DFT results

rocksalt tin monoarsenide (space group Fm-3m)
functional: r²SCAN
mean energy of the filled arsenic 4p states measured from the Fermi level: -3.27 eV

triclinic MoO6Sr2W (space group P-1)
functional: BEEF-vdW
remark: doubtful: the cell and its end members may not have kept one structure
alloy formation enthalpy from the C2/m parent compounds SrMoO3 and SrWO3: -18.75 meV/atom

tetragonal PdZnZr4 (space group P4/mmm)
functional: r²SCAN
width of the photon-energy range with hyperbolic dispersion: 0.00 eV
⟨ε2^inter⟩ (800–2500 nm): 38

tetragonal Al2NiS4 (space group P4122)
functional: r²SCAN
bulk-to-shear modulus ratio: 1.86
speed of sound (longitudinal): 7.27 km/s
shear wave velocity: 4.06 km/s
mean acoustic wave velocity: 4.52 km/s
TD: 519 K
minimum lattice thermal conductivity: 1.3 W/m·K

hexagonal GaIrNb (space group P-62m)
functional: r²SCAN
formation energy per atom: -0.64 eV atom⁻¹

rhombohedral AlPd4SrZn2 (space group R-3m)
functional: r²SCAN
average atomic basin volume of strontium from Bader analysis: 19.7 Å^3
average atomic basin volume of palladium from Bader analysis: 21.9 Å^3
average atomic basin volume of zinc from Bader analysis: 14.3 Å^3
average atomic basin volume of aluminum from Bader analysis: 6.1 Å^3

monoclinic AlGaIn2O6 (space group Cm), under biaxial strain of -0.5% in the (010) plane
functional: r²SCAN
mean atomic volume: 11.5 Å³/atom

KHg(SCN)3 (space group P21/m)
functional: r²SCAN
average atomic basin volume of potassium from Bader analysis: 21.2 Å^3
average atomic basin volume of mercury from Bader analysis: 24.1 Å^3
average atomic basin volume of carbon from Bader analysis: 11.4 Å^3
average atomic basin volume of nitrogen from Bader analysis: 23.1 Å^3
average atomic basin volume of sulfur from Bader analysis: 27.1 Å^3

tetragonal Tb5Tl3 (space group I4/mcm)
functional: r²SCAN
λ_dip (reflectance): 490 nm
reflectance at the dip minimum: 32 %

tetragonal barium metatitanate, Hf_Ba
functional: DD-RSH-CAM
remark: further charges may be stable; By its imaginary polar vibration the perfect crystal would distort at 0 K, and these numbers are for the undistorted form
(2+/+) charge transition level above the VBM: 3.36 eV

monoclinic CF3FrO (space group P21/c)
functional: r²SCAN
electric field gradient (EFG) Vzz at francium nuclei: -10.1 ×10²¹ V/m²
Fr quadrupolar asymmetry parameter ηQ: 0.28
electric field gradient (EFG) Vzz at carbon nuclei: -2.90 ×10²¹ V/m²
C quadrupolar asymmetry parameter ηQ: 0.05
electric field gradient (EFG) Vzz at oxygen nuclei: 11.7 ×10²¹ V/m²
O quadrupolar asymmetry parameter ηQ: 0.06

monoclinic Ba3Ga4Pt2 (space group C2/m)
functional: r²SCAN
(ρλ)_max (worst transport axis): 51.1 ×10⁻¹⁶ Ω m²

BaYIO6 (space group P312)
functional: r²SCAN
valence-band separation Ev1 − Ev2: 0.12 eV

triclinic Ca2Mn2O7 (space group P-1)
functional: r2SCAN+U
electron effective mass m*: 11.00 m_0

tetragonal Cu2GeMnS4 (space group I-42m), under biaxial strain of -1% in the (001) plane
functional: r²SCAN
total magnetic moment per atom: 0.62 μ_B/atom

rhombohedral B6Ba7O18Tl (space group R-3)
functional: r²SCAN
bandgap calculated with spin–orbit coupling (SOC): 0.00 eV

CsICl2(11-20) with a Rh(111) overlayer
functional: r2SCAN+rVV10
closest atomic contact across the interface: 2.27 Å
interface dipole potential: -0.444 eV

monoclinic CuNa2O6Pt2 (space group C2/m)
functional: HSE
calculated band gap: 3.43 eV

rhombohedral B2PSb (space group R3m), under biaxial strain of +1.5% in the (0001) plane
functional: r²SCAN
min. optical phonon freq. at Γ (imag. as negative): 156.0 1/cm
mean phonon thermal conductivity κph at a temperature of 300 K: 113.5 W/m·K
κL perpendicular to c at room temperature: 118.4 W/m·K
lattice thermal conductivity κL along c at room temperature: 103.7 W/m·K
mean κ_lat of the monoisotopic crystal at room temperature: 129.0 W/m·K

alpha-quartz silicon(IV) oxide, V_Si–Zr_Si
functional: HSE
remark: Zr_Si–v_Si can rearrange into a lower defect
binding energy (> 0 is attractive) for Fermi energy at mid-gap: 3.82 eV
binding energy (> 0 is attractive) for neutral defects: 2.50 eV

ZnSnP2(110) with an YB2(11-20) overlayer
functional: r2SCAN+rVV10
remark: this method failed a lab check: work of separation
work of separation per unit area: 2.18 J m-2

Sc5Zr3N8 (space group R-3m)
functional: r2SCAN+rVV10
volumetric mass density: 5.49 g cm⁻³
energy above the convex hull of competing phases: 3 meV/atom
atomization energy per atom: 7.05 eV atom⁻¹
DOS(EF): 0.21 per eV per atom

monoclinic La11O48SbY12 (space group Cm)
functional: r²SCAN
shear modulus G: 56 GPa
tensile modulus: 147 GPa

cubic AlNi5Se8 (space group F-43m)
functional: r²SCAN
total magnetic moment per atom: 0.21 μ_B/atom

rhombohedral CaCuNiSi (space group R3m)
functional: r²SCAN
real relative permittivity (n² − k²) at 633 nm: -4.2
ε2 at 633 nm: 8.5

monoclinic O3Pt2S5Ti2 (space group Cm)
functional: HSE
remark: doubtful: it includes the strain energy of another functional's geometry
alloy formation enthalpy from the I41md parent compounds TiPtO4 and TiPtS4: -5.268 meV/atom

rhombohedral NiO2Zn (space group R-3m)
functional: HSE
ion-clamped dielectric constant: 4.67
refr. index: 2.16
optical anisotropy Δn: 0.009
normal-incidence reflectivity from ε∞: 0.135
electronic dipole polarizability: 4.97 Å³ per formula unit

tetragonal Ca5Ga2Sb (space group I4/mcm)
functional: r²SCAN
shear modulus G: 24.3 GPa
tensile modulus: 59.2 GPa
ν: 0.22
volumetric mass density: 3.27 g cm⁻³
bulk modulus: 34.7 GPa
universal elastic anisotropy (AU): 0.55

tetragonal Ca2Pt4SbSn3 (space group P-4m2)
functional: r²SCAN
average atomic basin volume of calcium from Bader analysis: 15.1 Å^3
average atomic basin volume of platinum from Bader analysis: 27.2 Å^3
average atomic basin volume of tin from Bader analysis: 21.0 Å^3
average atomic basin volume of antimony from Bader analysis: 23.5 Å^3

hexagonal barium monotelluride (BaTe) (space group P63/mmc), V_Te, in the growth regime where the defect forms most readily
functional: r2SCAN+rVV10 with HSE06 band edges
remark: further charges may be stable
formation energy ΔEf with the Fermi level at the center of the bandgap: -0.20 eV

tetragonal ordered Hf0.5Ti0.5O2 (space group I41md)
functional: r2SCAN+D3(BJ)-ATM
min. optical phonon freq. at Γ (imag. as negative): 71.34 1/cm
direction-averaged optical dielectric constant: 5.570
zero-frequency electronic refractive index (directional average): 2.360
optical anisotropy Δn (ne − no): 0.153
observed: Hf0.5Ti0.5O2 (orthorhombic, Pbcn): refractive index = 2.08 (film, at 550 nm, as deposited, XPS Hf:Ti 0.48:0.52)

monoclinic Ge2O6SnZn (space group C2/c)
functional: r2SCAN shifted to the HSE06 gap
zero-frequency electronic refractive index: 1.90
ion-clamped dielectric constant: 3.62
real part of the complex refractive index at 589 nm: 1.97
zero-frequency electronic birefringence Δn(0): 0.090
optical anisotropy Δn (589 nm): 0.097
Abbe value: 18